First-principles data

| crystal | symmetry | case | method | remark | result |
|---|---|---|---|---|---|
| Cu2O3Sr | Cmmm, #65 | paired Cu-on-Sr and Sr-on-Cu antisites, charge: 0 | r2SCAN meta-GGA | ends as another defect, in which an exchanged atom lies far from the site that it was given | close anti-site pair energy 2.49 eV |
| KGe2V3O9 | P63/mmc | - | r²SCAN+U | - | splitting between the top valence band and the next same-spin band 0.00 eV |
| Cs2LiRuH6 | P-3m1 | - | r2SCAN meta-GGA | - | magnetic moment per atom 0.10 Bohr magnetons per atom |
| BiSi2Ti5 | I4/mcm, #140 | - | r2SCAN meta-GGA | - | average net Bader charge per Ti atom 1.06 e; average net Bader charge per Si atom -1.80 e; average net Bader charge per Bi atom -1.70 e |
| CLa2 | Cmce, #64 | - | r²SCAN+rVV10 | - | ρλ figure of merit along the worst transport axis 34.6 ×10⁻¹⁶ Ω m² |
| zircon-type HfSiO4 (110)/λ-LaBO3 (011) junction | - | - | r²SCAN+rVV10 with HSE06 band edges | - | E_v(HfSiO4) - E_v(LaBO3) -3.97 eV; E_c(HfSiO4) - E_c(LaBO3) -3.41 eV |
| Br6CsPuRb | P-31c, #163 | - | r²SCAN+rVV10 shifted to the HSE06 gap | - | calculated excess of the optical onset over the energy gap 0.31 eV; direct optical absorption onset E_onset at 10 μm⁻¹ 3.11 eV; α_direct at λ = 589 nm 0.00 per μm; ideal solar cell efficiency for a 0.5 μm thick absorber with direct absorption only 12.3 % |
| K2S6UZr2 | C2/m, #12 | - | r²SCAN+rVV10 | - | volume 25.5 Å³ per atom |
| sylvanite (AgAuTe4) | - | electrons in the conduction band | r²SCAN+SOC | The undoped crystal's own electrons and holes change the coefficient by 10 μV/K or more up to 10¹⁹ per cm³ at 300 K, up to 10²⁰ at 600 K and up to 10²⁰ at 900 K, and the second set's often at heavier doping and lower temperature too. Those values, of which some even have their sign reversed, hang on the overlap, and on giving electrons and holes the same relaxation time. r2SCAN can close a real gap. HSE06 gives these bands a gap of 0.05 eV | max. power factor/τ (T = 300 K) 11 ×10¹⁰ W/(m K² s); max. power factor/τ (T = 600 K) 33 ×10¹⁰ W/(m K² s); max. power factor/τ (T = 900 K) 49 ×10¹⁰ W/(m K² s) |
| Al15Ca4Ho | R-3m, #166 | wavelength: 532, thickness: 10 | DFT (PBEsol) | - | b* color value (+ yellow, − blue) 2; CIELAB chroma C*_ab 3; integrated solar absorptance A_sol of an optically flat surface 29 %; luminous transmittance in daylight (10 nm film) 11 %; width of the hyperbolic energy window 0.00 eV; polarization contrast in reflectance at 532 nm 1 points |
| BaCsH6Ir | F-43m, #216 | (1 1 0) facet, film 11.7 angstroms in thickness | DFT (PBEsol) | - | E_vac − E_CBM 1.47 eV |
| B2LuO6Y | C2/m, #12 | - | r²SCAN0 | - | magnetic moment per atom 0.00 Bohr magnetons per atom |